Computed values

DFT (r2SCAN) predicts that Pd8YZn2 (space group C2/m) has a density of states at the Fermi energy of 0.31 per eV per atom. r2SCAN+U predicts that FePdIrO6 (space group P-31c) has a density of states at the Fermi energy of 0.26 per eV per atom. DFT (r2SCAN) predicts that BiMg2Pt (space group P4/mmm) has a density of states at the Fermi energy of 0.37 per eV per atom. DFT (r2SCAN) gives Al3Ge3Sr (space group R-3) a density of states at the Fermi energy of 0.31 per eV per atom. DFT (r2SCAN) predicts that Fr4Pa3Si4O17 (space group C2/m) has a density of states at the Fermi energy of 0.38 per eV per atom. DFT (r2SCAN) gives Pt5Ag3 (space group C2/m) a density of states at the Fermi energy of 0.86 per eV per atom. DFT (r2SCAN) gives Al2Au3Mg (space group P4/mmm) a density of states at the Fermi energy of 0.27 per eV per atom. r2SCAN+rVV10 predicts that BrCl2I2Rb6 (space group C2/m) has a density of states at the Fermi energy of 0.052 per eV per atom. DFT (r2SCAN) predicts that Pb3Sr2 (space group P4/mbm) has a density of states at the Fermi energy of 0.50 per eV per atom. DFT (r2SCAN) predicts that BaCu5P2Zn (space group P4/mmm) has a density of states at the Fermi energy of 0.21 per eV per atom. DFT (r2SCAN) gives Hf6Sn2P (space group P-62m) a density of states at the Fermi energy of 0.34 per eV per atom. DFT (r2SCAN) gives Ag2Al13 (space group P-1) a density of states at the Fermi energy of 0.35 per eV per atom. DFT (r2SCAN) predicts that Rh5Ta3 (space group Cmmm) has a density of states at the Fermi energy of 0.68 per eV per atom. DFT (r2SCAN) predicts that RhS3TlU (space group Cmcm) has a density of states at the Fermi energy of 0.47 per eV per atom. DFT (r2SCAN) gives CoHfZn2 (space group Pmmn) a density of states at the Fermi energy of 0.43 per eV per atom. DFT (r2SCAN) predicts that ZrTi2As (space group Cmcm) has a density of states at the Fermi energy of 0.66 per eV per atom.